Computed values

Fe₉(OH)₂₇·5H₂O (space group P1) / r2SCAN+U / cell volume V: 633.4 Å³ / number of atoms in the cell: 78
MgAg₂TiSe₄ (space group I4̄) / PET-MAD-S 1.6 (machine-learned potential) / cell volume V (16 atoms): 416.5 Å³
Sc3IrC4 (space group C2/m) / DFT-r2SCAN / cell volume V: 371.5 Å³ / number of formula units Z: 4
chromium(III) vanadate (CrVO₄) (space group I4₁md) / DFT-PBE / cell volume V: 237.4 Å³ / number of formula units Z: 4 / volume per atom: 9.890 Å³
ThCr2Si2-type BaPd₂As₂ (space group I4/mmm) / OFR2 / cell volume V: 208.4 Å³ / number of atoms in the cell: 10 / volume per atom: 20.84 Å³
Ta3Nb3CN5 (space group Cm) / PET-OMAD-S (machine-learned potential) / cell volume V (Z = 2): 252.0 Å³
SrAu₃Ga (space group I4mm) / DFT-r2SCAN / cell volume V (10 atoms): 222.8 Å³ / volume per atom: 22.28 Å³
kotulskite (PdTe) (space group P63/mmc) / DFT (LDA) / cell volume V (4 atoms): 81.75 Å³
elemental bromine (Br) (space group Cmce) / HSE06+D3 / cell volume V (8 atoms): 284.4 Å³
CaRuIrSi₂ (space group I4̄m2) / DFT-HSE06 / cell volume V (Z = 2): 166.7 Å³
Cd₂ZnSeS₂ (space group Cmc2₁) / DFT-r2SCAN / cell volume V (24 atoms): 585.2 Å³
Li5Sb (space group P6/mmm) / DFT-PBE / cell volume V: 105.4 Å³ / number of atoms in the cell: 6
InTiF₄ (space group P2₁/c) / r2SCAN+U / cell volume V (24 atoms): 405.4 Å³
Cd₂LuPt (space group Cmcm) / PET-OMat-S (machine-learned potential) / cell volume V (16 atoms): 347.2 Å³
CuMgPdF6 (space group P42nm) / r2SCAN+U / cell volume V (Z = 2): 216.0 Å³
LiRaAgAs₂ (space group I4̄m2) / DFT-r2SCAN / cell volume V: 237.2 Å³ / number of formula units Z: 2
LaTe (space group P63/mmc) / DFT-PBEsol / cell volume V: 133.1 Å³ / number of atoms in the cell: 4
bct elemental tin (space group I4/mmm) / DFT-r2SCAN / cell volume V: 54.53 Å³ / number of atoms in the cell: 2
Sr₃Zr₂PbO₉ (space group P4/mmm) / SevenNet-l3i5 (machine-learned potential) / cell volume V: 226.4 Å³ / number of formula units Z: 1 / volume per atom: 15.09 Å³
CuAu-type PtNi / DFT-PBEsol / cell volume V: 25.65 Å³ / number of atoms in the cell: 2 / volume per atom: 12.83 Å³
sodium tellurate(IV) (Na₂TeO₃) (space group P2₁/c) / r2SCAN+rVV10 / cell volume V (Z = 4): 337.0 Å³ / volume per atom: 14.04 Å³
TaVIn (space group Imma) / r2SCAN+SOC / cell volume V: 207.9 Å³ / number of atoms in the cell: 12 / volume per atom: 17.32 Å³
chalcostibite copper antimony disulphide / rev-vdW-DF2 / cell volume V: 332.2 Å³ / number of formula units Z: 4 / volume per atom: 20.76 Å³
Pb₃GeS₄ (space group Amm2) / DFT (LDA) / cell volume V: 362.8 Å³ / number of formula units Z: 2